First-principles data

According to r²SCAN, LaIr₂SnGe (P4/nmm) has a reflectance at a wavelength of 450 nm of 45 %, a reflectance at a wavelength of 550 nm of 45 %, a reflectance at a wavelength of 633 nm of 51 % and a reflectance at a wavelength of 650 nm of 52 %.
At the r²SCAN level, CaRh₆Ge₃Sb (P6̄m2) shows a reflectance at a wavelength of 450 nm of 48 %, a reflectance at a wavelength of 550 nm of 50 %, a reflectance at a wavelength of 633 nm of 56 % and a reflectance at a wavelength of 650 nm of 57 %.